Q: What does DD-r²SCANH give for Sr3Sc2O6 (space group #139)?
A: The calculated band gap is 5.16 eV.